Calculated properties

RhAg3Zn4 (P4/mmm); SevenNet-l3i5 (machine-learned potential); volume of the conventional unit cell (Z = 1) 126.1 Å³; volume per atom 15.77 Å³
Cu4SnGe (P-6m2); r2SCAN meta-GGA; volume of the conventional unit cell 87.12 Å³; number of formula units Z 1; volume per atom 14.52 Å³
LiPbLuO4 (Cc, No. 9); r2SCAN meta-GGA; volume of the conventional unit cell 338.2 Å³; number of atoms in the cell 28; volume per atom 12.08 Å³
Ta2Hf5 (I4/mmm); HSE06 hybrid DFT; volume of the conventional unit cell 302.9 Å³; number of atoms in the cell 14
Ta3Mo (Immm, No. 71); OFR2; volume of the conventional unit cell 137.1 Å³; number of formula units Z 2
Ta2Nb2HfC5 (C2/m, No. 12); r2SCAN meta-GGA; volume of the conventional unit cell (20 atoms) 228.5 Å³
Sr2BC2N2(CN) (Cm); HSE06 hybrid DFT; volume of the conventional unit cell (Z = 2) 306.7 Å³
Sc2Ru3Pt (R-3m, No. 166); r2SCAN meta-GGA; volume of the conventional unit cell (hexagonal axes) 295.9 Å³; number of formula units Z 3
CaMg4Zn (P-6m2, No. 187); revTPSS; volume of the conventional unit cell (Z = 1) 144.8 Å³; volume per atom 24.13 Å³
AlBPSb (P3m1, No. 156); MACE-MPA-0 (machine-learned potential); volume of the conventional unit cell (4 atoms) 80.77 Å³; volume per atom 20.19 Å³
YAlN2 (P4/mmm); DFT (PBE); volume of the conventional unit cell (4 atoms) 48.88 Å³
Ag16Hg8CrSn7Se8S24 (Cm, No. 8); r2SCAN+rVV10; volume of the conventional unit cell (Z = 2) 3162 Å³